DFT results

## C2 Ge1 Pb2 Sn1 (space group P3m1, #156)
DFT (LDA) results
remark: without LO-TO splitting
maximum zone-center phonon frequency (no LO-TO splitting): 580 cm⁻¹

## S1 Te1 Y2 (space group R3m, #160)
DFT (LDA) results
remark: without LO-TO splitting
maximum zone-center phonon frequency (no LO-TO splitting): 325 cm⁻¹

## CdZn3Se3Te (space group Pmm2)
Stillinger-Weber (force field) results
remark: without LO-TO splitting
maximum zone-center phonon frequency (no LO-TO splitting): 319 cm⁻¹

## Ag2 Ga2 Sr1 (space group I4/mmm, #139)
DFT-HSE06 results
remark: without LO-TO splitting
maximum zone-center phonon frequency (no LO-TO splitting): 192 cm⁻¹

## Ga4 La3 Zn2 (space group C2/m, #12)
SevenNet-0 (machine-learned potential) results
remark: without LO-TO splitting
maximum zone-center phonon frequency (no LO-TO splitting): 175 cm⁻¹

## Al1 F6 Ga1 V1 (space group P312, #149)
r²SCAN+U results
remark: without LO-TO splitting
maximum zone-center phonon frequency (no LO-TO splitting): 568 cm⁻¹

## Ni4 Pt1 Zr1 (space group F-43m, #216)
N12 results
remark: without LO-TO splitting
maximum zone-center phonon frequency (no LO-TO splitting): 373 cm⁻¹

## As1 In6 N5 (space group P31m, #157)
GFN1-xTB (tight binding) results
remark: without LO-TO splitting
maximum zone-center phonon frequency (no LO-TO splitting): 432 cm⁻¹

## P2 Sn2 Ti1 Zr1 (space group P4mm, #99)
PET-MAD-S 1.6 (machine-learned potential) results
remark: without LO-TO splitting
maximum zone-center phonon frequency (no LO-TO splitting): 299 cm⁻¹

## As1 Ga3 Se3 (space group Cm, #8)
r²SCAN+rVV10 results
remark: without LO-TO splitting
maximum zone-center phonon frequency (no LO-TO splitting): 296 cm⁻¹

## Li2ThGeSe4 (space group P2/m)
DFT-r2SCAN results
remark: without LO-TO splitting
maximum zone-center phonon frequency (no LO-TO splitting): 253 cm⁻¹

## CdP4 (space group P21/c)
DFT-PBEsol results
remark: without LO-TO splitting
maximum zone-center phonon frequency (no LO-TO splitting): 469 cm⁻¹

## Cs2 Ge1 Hg1 S4 (space group C2, #5), cell parameters taken from Cs2HgSnS4
DFT-PBEsol results
remark: without LO-TO splitting
maximum zone-center phonon frequency (no LO-TO splitting): 379 cm⁻¹

## Cs2HgSiSe4 (space group I-42m)
PBEsol+D3 results
remark: without LO-TO splitting
maximum zone-center phonon frequency (no LO-TO splitting): 396 cm⁻¹

## Sr3Ir4Sn4 (space group I-43m)
DFT-r2SCAN results
remark: without LO-TO splitting
maximum zone-center phonon frequency (no LO-TO splitting): 236 cm⁻¹

## Cs5AuAs2 (space group R-3m)
DFT-PBEsol results
remark: without LO-TO splitting
maximum zone-center phonon frequency (no LO-TO splitting): 194 cm⁻¹